| Compound | Symmetry | Method | Remark | net magnetisation [μB per formula unit] |
|---|---|---|---|---|
| Y3O4Br | Cmcm | HSE | - | 0.00 |
| MnCu4Se4 | I-42m, #121 | GGA-PBEsol | - | 3.00 |
| IrCdF6 | R-3, #148 | r²SCAN | - | 1.00 |
| Fe2Mn7O6 | C2/m, #12 | GGA-PBEsol | another spin order may be lower | 21.74 |
| Cu3SiO4 | P4/n, #85 | r2SCAN+U | - | 0.00 |
| AlSe | P6_3/mmc, #194 | r2SCAN+rVV10 | - | 0.00 |
| Ag16Hg7Ge8NbS32 | P1 | r²SCAN | the magnetic order is undecided | 1.00 |
| Pt3FeLa2Si4 | P-4m2, #115 | r²SCAN | - | 0.00 |
| PaCa2LiTe4 | P2/m, #10 | r2SCAN+rVV10 | - | 0.00 |
| GaZnAgSe3 | Cm, #8 | HSE | - | 0.00 |
| CoCdSe2 | R3m, #160 | GGA-PBEsol | another spin order may be lower | 1.98 |
| Zr3Pd4B3 | P321 | r²SCAN | - | 0.00 |
| scheelite-type LaAsO4 | - | HSE | - | 0.00 |
| Ac2InSe4Br | Pbam | r2SCAN+rVV10 | - | 0.00 |
| NiAs-type MnSb | - | GGA-PBE | - | 3.20 |
| PbO-type FeTe | - | rev-vdW-DF2 | other calculations of this phase find no net moment | 1.96 |
| ErPtP | F-43m | r²SCAN | doubtful: the run may have ended in a false, metastable or unconverged electronic or spin state; another spin order may be lower | 2.92 |
| Mn7As3 | C2, #5 | r2SCAN+rVV10 | - | 0.32 |
| Sn2AlHo2 | P4/mbm, #127 | r²SCAN | 4f moments left out | 0.00 |
| IrMg2Gd | Cmcm, #63 | r²SCAN | the magnetic order is undecided | 0.00 |
| Sr4Se3S | R-3m, #166 | r²SCAN | - | 0.00 |
| TaFePb2O6 | Pmm2, #25 | HSEsol | not the ground state | 5.00 |
| Ba2RuNbO6 | P4/mmm | MS2 | another spin order may be lower | 1.12 |
| Al4FeMn | P4/mmm, #123 | PBEsol+SOC | other calculations of this phase find no net moment | 0.96 |